formula; space group; case; theory; remark; result
YMg4Pd; Pmma; (212) surface; DFT (r2SCAN); -; surface formation energy 1.08 J/m²
Ta4Nb2Ge3C3; C2/c; -; DFT (r2SCAN); -; Fermi-level density of states 0.31 per eV per atom
Rb3BiCd2O6; C2/m; -; r2SCAN shifted to the HSE06 gap; -; "refractive index at 589 nm normal to the ab plane 2.00; real part of the refractive index for E ∥ a at 589 nm 2.08; refractive index along the b axis at 589 nm 2.08"
Au3Sr on top of HfSiO4; -; -; DFT (r2SCAN); a learned potential made the glass; "vacuum WF of the gate electrode with the dielectric removed 2.38 eV; unrelaxed work of separation 1.40 J/m²"